KAuCl₃ (space group C2/m)
functional: r2SCAN+rVV10
volume of the unit cell: 544.6 Å³
number of formula units Z: 4

Bi2O2Se (space group I4/mmm)
functional: r2SCAN+D4
unit cell volume: 183.5 Å³
number of formula units Z: 2

vanadium pentoxide (space group Cmmm)
functional: PBEsol
cell volume V: 158.0 Å³
number of atoms in the cell: 14

hexagonal close-packed aluminum
functional: EAM (force field)
cell volume V (2 atoms): 33.97 Å³

Cu₂MnTiO₆ (space group P-3m1)
functional: r2SCAN+U
unit cell volume (10 atoms): 124.1 Å³

CuAgIn₅Sn (space group P4mm)
functional: SevenNet-0 (machine-learned potential)
cell volume V: 189.4 Å³
number of formula units Z: 1
volume per atom: 23.67 Å³

Ba₃In₂Te₄ (space group P-3m1)
functional: r²SCAN
cell volume (Z = 1): 361.6 Å³

cubic LaAlO3 (space group Pm-3m)
functional: r²SCAN
unit cell volume: 54.31 Å³
number of atoms in the cell: 5
volume per atom: 10.86 Å³

C15 LaRh₂
functional: vdW-DF2
unit-cell volume (Z = 8): 501.4 Å³

MgScCuZn (space group F-43m)
functional: LDA
unit cell volume (16 atoms): 251.7 Å³

LaAu3O4 (space group Pm-3n)
functional: vdW-DF
volume of the unit cell (16 atoms): 253.0 Å³

Y₂AlGe₂ (space group Immm)
functional: r²SCAN
unit cell volume (Z = 2): 213.5 Å³

mercurous fluoride (space group I4/mmm)
functional: BEEF-vdW
cell volume: 177.6 Å³
number of atoms in the cell: 8

InAlO₃ (space group P6₃/mmc)
functional: PBEsol
cell volume V (Z = 2): 109.0 Å³

AsSbSTe₂ (space group Cm)
functional: PBEsol
volume of the conventional unit cell: 530.7 Å³
number of atoms in the cell: 20
volume per atom: 26.53 Å³

Na₂PO₃ (space group C2/m)
functional: r²SCAN
cell volume: 310.3 Å³
number of formula units Z: 4
volume per atom: 12.93 Å³